Formula	Symmetry	Case	Theory	Result
cubic LiCl(100)/tetragonal Cu2ZnGeS4(110), fit 2	-	-	r2SCAN+rVV10	work of separation W_sep 0.250 J/m²; minimum interfacial distance 2.33 Å; interfacial dipole -0.851 eV
Ga4Mn2Y	I4/mmm	(101) face, 12.1 Å slab	r2SCAN+rVV10	surface energy per unit area 1.19 J/m²
In4NiSr	Cmcm	-	DFT (r2SCAN)	phonon free energy Fph(50 K) 19 meV atom⁻¹; phonon free energy Fph(100 K) 12 meV atom⁻¹; phonon free energy Fph(200 K) -16 meV atom⁻¹; phonon free energy Fph(298 K) -56 meV atom⁻¹; phonon free energy Fph(600 K) -223 meV atom⁻¹; phonon free energy Fph(1000 K) -504 meV atom⁻¹
FeMgO7P2	P-1	at T = 600 K	r2SCAN+U	frequency at 50% cumulative lattice thermal conductivity 72 cm^-1; frequency at 90% cumulative lattice thermal conductivity 293 cm^-1